First-principles data

r2SCAN predicts that a neutral Ag monovacancy (V_{Ag}) in monoclinic Ag2CdSiSeS3 in Cm (Ag-rich) has a formation energy E_f of 0.65 eV.
r2SCAN+rVV10 predicts that a neutral Mo vacancy in WMoS4 in Cmm2 (Mo-rich) has a formation energy E_f of 7.13 eV.
r2SCAN+rVV10 gives a neutral Cd vacancy in HgCd3Te4 in P-43m (Cd-rich) a formation energy E_f of 2.45 eV.
r2SCAN predicts that a neutral Mg monovacancy (V_{Mg}) in beta-MgMoO4 (Wyckoff position 4g (0, 0.18, 0), Mg-rich limit) has a formation energy E_f of 9.25 eV.
r2SCAN+SOC gives a neutral Cu monovacancy (V_{Cu}) in hexagonal Hf3Cu2Zn3 in P-62m (24-site supercell, all Δμ = 0 relative to the elemental phases) (remark: doubtful: it includes the strain energy of another functional's geometry) a formation energy E_f of 0.99 eV.
HSE06 predicts that a neutral interstitial O atom (O_{i}) in monoclinic Hf3Pd4Ge2Si2 in C2/m (33-site supercell, all Δμ = 0 relative to the elemental phases) (remark: doubtful: it includes the strain energy of another functional's geometry) has a formation energy E_f of -1.91 eV.
r2SCAN predicts that a neutral O monovacancy (V_{O}) (next to 1 Lu, 1 Sc and 1 Ta) in monoclinic LuScTa2O8 in P2 (24-site supercell, all Δμ = 0 relative to the elemental phases) has a formation energy E_f of 7.21 eV.
r2SCAN gives a neutral O monovacancy (V_{O}) in trigonal CsGeO6I in P312 (27-site supercell, all Δμ = 0 relative to the elemental phases) a formation energy E_f of 1.60 eV.
PBEsol gives a neutral Ge interstitial in SrCuGe in P4/nmm (24-atom cell, from the pure elements) a formation energy E_f of 1.32 eV.
HSE06 gives a neutral O monovacancy (V_{O}) in rhombohedral CeSc3In4(BO3)8 in R-3 (O-rich) a formation energy E_f of 5.24 eV.
PBEsol gives a neutral C vacancy in a sheet of CoC4N2H4Cl2 (26-atom cell, from the pure elements) (remark: doubtful) a formation energy E_f of 2.37 eV.
PET-OMat-S (machine-learned potential) predicts that a neutral Ni monovacancy (V_{Ni}) (next to 2 Ag, 1 Au, 3 In and 4 Ni) in trigonal Ni6AuAg3In2 in P3m1 (36-site supercell, all Δμ = 0 relative to the elemental phases) has a formation energy E_f of 0.61 eV.